terbium orthotantalate in C2/c, no. 15, native tantalum interstitial by DD-RSH-CAM (remark: further charges may be stable; 4f levels left out) → charge-state transition level (5+/4+) referenced to the VBM 3.56 eV, charge-state transition level (5+/4+) under the CBM 3.41 eV, charge-state transition level (4+/3+) referenced to the VBM 3.82 eV, charge-state transition level (4+/3+) under the CBM 3.15 eV, charge-state transition level (3+/+) referenced to the VBM 4.45 eV, charge-state transition level (3+/+) under the CBM 2.52 eV
ZnO/Cd0.25Zn0.75O on ZnO(0001) by HSE06 with spin–orbit coupling (remark: this method failed a lab check: barrier for holes) → valence band step from Cd₀.₂₅Zn₀.₇₅O to ZnO -0.061 eV
glassy Ge₄₄Sb₁₇Se₃₉ (at.%) by r²SCAN with HSE06's shift (remark: a learned potential made the glass; this method failed a lab check: Tauc gap, between like materials) → computed Tauc optical gap 0.559 eV
SbSe in Imm2, -4.5% biaxial strain in the (010) plane by r²SCAN+D3(BJ) → maximum first-shell Sb–neighbour separation r_max 2.949 angstrom, (010) out-of-plane strain 1.379 %
TaSb₂ (101̄) (C2/m)/Rb₂ZnCl₄ (001) (Pnma) interface by r²SCAN+rVV10 → shortest interfacial contact distance 3.54 angstrom, interface dipole potential 0.29 eV
AcB3O6 in Ibam by r2SCAN → energy spacing of the two uppermost valence bands 0.19 eV
amorphous Hf53Zr47 oxide by r²SCAN+rVV10 (remark: a learned potential made the glass) → mass density ρm 7.594 g/cm3, Young modulus 143.501 GPa, mean cation coordination number 6.466, bond length averaged over all bonds 2.113 angstrom, formation energy -3.696 eV/atom
lithium tin sulfide Li₂Sn₂S₃ in C2/m, no. 12 by r2SCAN → electron effective mass along a direction 10° from [101̄] 0.21 m_0, conduction-band effective mass at 29° from the normal to the (001) plane 0.39 m_0, electron effective mass along the b axis 0.46 m_0